Computed values

Task: estimate the r2SCAN+rVV10 result for CsAgTcBr$_6$ (space group P312).
Answer: spacing between the uppermost valence band and the next one of like spin 0.00 eV

Task: estimate the r2SCAN+U result for TaNbV$_2$O$_6$ (space group R3).
Answer: spacing between the uppermost valence band and the next one of like spin 0.19 eV

Task: estimate the r2SCAN+U result for Cs$_2$SrCo$_3$F$_{12}$ (space group C2/m).
Answer: spacing between the uppermost valence band and the next one of like spin 0.19 eV and energy spacing ΔE between the α- and β-spin valence-band tops 0.80 eV

Task: estimate the r2SCAN meta-GGA result for CuMgP$_2$O$_7$ (space group P$\bar{1}$).
Answer: spacing between the uppermost valence band and the next one of like spin 0.08 eV

Task: estimate the r2SCAN meta-GGA result for ZnAlCrS$_4$ (space group Imma).
Answer: spacing between the uppermost valence band and the next one of like spin 0.00 eV

Q: What does r2SCAN+U give for Cu2NiSnO4 (space group P2/m)?
A: The spacing between the uppermost valence band and the next one of like spin is 0.06 eV.

Task: estimate the r2SCAN+U result for MnTa2O6 (space group P-31m).
Answer: spacing between the uppermost valence band and the next one of like spin 0.02 eV

Task: estimate the r2SCAN meta-GGA result for CuMnGaS$_4$ (space group P4$_1$22).
Answer: spacing between the uppermost valence band and the next one of like spin 0.00 eV

Q: What does r2SCAN+U give for MnFeSi$_2$O$_6$ (space group C2/c)?
A: The spacing between the uppermost valence band and the next one of like spin is 0.02 eV.

Q: What does r2SCAN meta-GGA give for Na$_2$CuPt$_2$O$_6$ (space group C2/m)?
A: The spacing between the uppermost valence band and the next one of like spin is 0.46 eV.

Q: What does r2SCAN meta-GGA give for CaLa$_2$BiO$_6$ (space group R3)?
A: The spacing between the uppermost valence band and the next one of like spin is 1.35 eV.

Q: What does r2SCAN+U give for BaSrCoWO6 (space group R3m)?
A: The spacing between the uppermost valence band and the next one of like spin is 0.01 eV.

Task: estimate the r2SCAN+U result for KCo$_2$F$_6$ (space group C2/m).
Answer: spacing between the uppermost valence band and the next one of like spin 0.03 eV

Task: estimate the r2SCAN+U result for Y$_2$CoPdO$_6$ (space group P2$_1$/c).
Answer: spacing between the uppermost valence band and the next one of like spin 0.00 eV

Task: estimate the r2SCAN meta-GGA result for Ca3BiRu4O14 (space group R-3m).
Answer: spacing between the uppermost valence band and the next one of like spin 0.09 eV

Q: What does r2SCAN meta-GGA give for KNa$_2$CuF$_8$ (space group P$\bar{1}$)?
A: The spacing between the uppermost valence band and the next one of like spin is 0.28 eV.

Task: estimate the r2SCAN+U+rVV10 result for K$_3$HgMn$_2$Cl$_9$ (space group P$\bar{3}$m1).
Answer: spacing between the uppermost valence band and the next one of like spin 0.00 eV

Q: What does r2SCAN meta-GGA give for Hf$_2$SnF$_{11}$ (space group Ibam)?
A: The spacing between the uppermost valence band and the next one of like spin is 0.00 eV.

Task: estimate the r2SCAN+U result for NiCO$_3$ (nickel carbonate) (space group Pnma).
Answer: spacing between the uppermost valence band and the next one of like spin 0.00 eV

Q: What does r2SCAN+U give for AgFeO$_2$ (silver ferrite) (space group C2/c)?
A: The spacing between the uppermost valence band and the next one of like spin is 0.31 eV.

Task: estimate the r2SCAN+rVV10 result for NaTlPaCl$_6$ (space group P$\bar{3}$1c).
Answer: spacing between the uppermost valence band and the next one of like spin 0.00 eV and energy spacing ΔE between the α- and β-spin valence-band tops 2.16 eV

Q: What does r2SCAN+U give for MgMn$_6$O$_{12}$ (space group Cc)?
A: The spacing between the uppermost valence band and the next one of like spin is 0.02 eV.

Q: What does r2SCAN+rVV10 give for Ca$_3$Th$_2$PuP$_6$ (space group C2/m)?
A: The spacing between the uppermost valence band and the next one of like spin is 0.14 eV.

Task: estimate the r2SCAN+U result for Co$_3$CrO$_8$ (space group Cc).
Answer: spacing between the uppermost valence band and the next one of like spin 0.06 eV

Task: estimate the r2SCAN+rVV10 result for Rb$_3$CeAc$_2$Te$_6$ (space group C2/m).
Answer: spacing between the uppermost valence band and the next one of like spin 0.82 eV and energy spacing ΔE between the α- and β-spin valence-band tops 0.79 eV